Computed values

Calculations on Pd3In (space group P6_3/mmc) with DFT (PBE) yield a cell volume of 131.9 Å³, a number of formula units Z of 2 and a volume per atom of 16.49 Å³.
Calculations on tetragonal BaTiO3 (space group P4mm) with DFT (PBEsol) yield a cell volume of 64.06 Å³ and a number of formula units Z of 1.
Calculations on ThTeS (space group P-62m) with r2SCAN+rVV10 yield a cell volume (9 atoms) of 235.3 Å³.
Calculations on In5AlGa2N8 (space group Cm) with HISS yield a cell volume of 428.6 Å³, a number of atoms in the cell of 32 and a volume per atom of 13.39 Å³.
Calculations on LuAuO2 (space group P63/mmc) with hybrid DFT (HSE06) yield a cell volume (Z = 2) of 126.3 Å³.
Calculations on BaSrCoVO6 (space group F-43m) with SG4 yield a cell volume of 445.2 Å³, a number of formula units Z of 4 and a volume per atom of 11.13 Å³.
Calculations on Zr2Ir2Cu2AlGa (space group P-4m2) with DFT (r2SCAN) yield a cell volume (8 atoms) of 124.3 Å³ and a volume per atom of 15.54 Å³.
With PET-OMat-S (machine-learned potential), we obtain for BiTe2 (space group C2/m) a cell volume (Z = 4) of 428.5 Å³.
Calculations on Ti6Sb2H (space group P-4m2) with DFT (PBEsol) yield a cell volume of 139.1 Å³, a number of formula units Z of 1 and a volume per atom of 15.46 Å³.
Calculations on Zn3MgS4 (space group Cmmm) with MACE-MPA-0 (machine-learned potential) yield a cell volume (16 atoms) of 268.7 Å³.
With SevenNet-0 (machine-learned potential), we obtain for V3PtS7Te (space group R3m) a cell volume (hexagonal axes, Z = 3) of 699.7 Å³.
Calculations on Ag3BS3 (space group R3) with r2SCANh yield a cell volume (hexagonal axes) of 418.1 Å³ and a number of formula units Z of 3.
Calculations on antifluorite Be2Si with DFT (PBEsol) yield a cell volume of 145.5 Å³, a number of atoms in the cell of 12 and a volume per atom of 12.12 Å³.
Calculations on Mo2Sb3 (space group R-3c) with HSE12 yield a cell volume (hexagonal axes, Z = 6) of 665.6 Å³ and a volume per atom of 22.19 Å³.
Calculations on SrCdO2 (space group R-3m) with hybrid DFT (HSE06) yield a cell volume (hexagonal axes) of 243.0 Å³, a number of atoms in the cell of 12 and a volume per atom of 20.25 Å³.
Calculations on Ta2WCN2 (space group Pm) with SevenNet-l3i5 (machine-learned potential) yield a cell volume of 69.33 Å³ and a number of formula units Z of 1.
With SevenNet-l3i5 (machine-learned potential), we obtain for CaGeO3 perovskite (space group Pnma) a cell volume (20 atoms) of 216.2 Å³ and a volume per atom of 10.81 Å³.
With PBEsol+D3(BJ), we obtain for Al3PAs2 (space group Imm2) a cell volume (12 atoms) of 261.8 Å³.
Calculations on double perovskite Ba2ScNbO6 (space group Fm-3m) with SevenNet-0+D3(BJ) (machine-learned potential) yield a cell volume of 567.7 Å³ and a number of formula units Z of 4.
Calculations on ZrSn2S6 (space group C2/m) with r2SCAN+D3(BJ) yield a cell volume of 415.3 Å³, a number of formula units Z of 2 and a volume per atom of 23.07 Å³.
With DFT (r2SCAN), we obtain for Tl2PtF6 (space group P-3m1) a cell volume of 146.6 Å³ and a number of formula units Z of 1.
With hybrid DFT (HSE06), we obtain for La2Ni3Pd4 (space group Fmmm) a cell volume (Z = 4) of 613.7 Å³.
With DFT (r2SCAN), we obtain for ScGaTeO6 (space group P-31c) a cell volume (18 atoms) of 201.1 Å³.
With SevenNet-0+D3(BJ) (machine-learned potential), we obtain for Bi3SbTe6 (space group R3m) a cell volume (hexagonal axes, 30 atoms) of 989.1 Å³.